AuCu₃Pd₄ [Pmma, orthorhombic]
functional: r2SCAN meta-GGA
Pd 4d partial density of states at the Fermi level per eV per Pd atom: 0.65
Cu 3d partial density of states at the Fermi level per eV per Cu atom: 0.17
Au 5d partial density of states at the Fermi level per eV per Au atom: 0.23

ZrTlLiF₆ [P312, trigonal]
functional: PET-OMat-S (machine-learned potential)
remark: without LO-TO splitting
maximum zone-center phonon frequency (no LO-TO splitting): 554 cm^-1

C₉H₇ClF₃NO₄S [P1̄, triclinic]
functional: r²SCAN+rVV10
formation energy per atom: -0.6 eV per atom

RhSrO₃ [Imma, orthorhombic]
functional: GGA-PBEsol
lowest zone-center optical phonon frequency (negative if imaginary): 105.3 cm^-1